Computed values

LiInGa4Se8 (P-42m, #111) by PET-OMAD-S (machine-learned potential) -> V/N 24.6 Å^3/atom
BaPo (Fm-3m) by r2SCAN+SOC -> spin-orbit split-off energy 2.50 eV, valence-band spin-splitting energy 0.00 meV, k-linear spin-splitting coefficient of the valence band 0.00 eV Å, magnitude of the conduction-band spin splitting 0.00 meV, CB spin-splitting coefficient α 0.00 eV Å